First-principles data

Compound, Symmetry, Functional, Result
Rh4Ge3P, Pm, r²SCAN, E_hull 15 meV per atom; atomization energy per atom 5.23 eV atom⁻¹; D(E_F) 0.25 per eV per atom; bare Sommerfeld coefficient 4.64 mJ/(mol K²); calculated density 9.27 g/cc
T-Mg3Mn2Al18, -, r²SCAN, S_vib at 50 K 23 J/(mol K); S_vib at 100 K 129 J/(mol K); S_vib at 200 K 382 J/(mol K); S_vib at 298 K 575 J/(mol K); S_vib at 600 K 952 J/(mol K); S_vib at 1000 K 1240 J/(mol K)
BaSr2LaIr, P4/mmm, r²SCAN, E_hull 87 meV per atom; atomization energy per atom 3.58 eV atom⁻¹; D(E_F) 0.74 per eV per atom; bare Sommerfeld coefficient 8.70 mJ/(mol K²); calculated density 5.04 g/cc; formation energy with SOC -0.222 eV atom⁻¹
Sr2BiTe, Cmcm, r2SCAN+rVV10, E_hull 102 meV per atom; atomization energy per atom 3.66 eV atom⁻¹; D(E_F) 0.47 per eV per atom; bare Sommerfeld coefficient 4.40 mJ/(mol K²); calculated density 5.78 g/cc; formation energy with SOC -1.447 eV atom⁻¹